DFT results

FeAl(BO3)2 in R-3 | r2SCAN+U | unit-cell volume (hexagonal axes, Z = 3) 254.1 Å³ | volume per atom 8.470 Å³
PdPtMgGe in F-43m | PET-OMAD-S (machine-learned potential) | unit cell volume (Z = 4) 240.8 Å³ | volume per atom 15.05 Å³
YScRh2Te2 in Pmn21 | r2SCAN+rVV10 | unit cell volume (12 atoms) 242.5 Å³ | volume per atom 20.21 Å³
GaZnSm in P6<sub>3</sub>/mmc | r2SCAN | unit cell volume 126.8 Å³ | number of formula units Z 2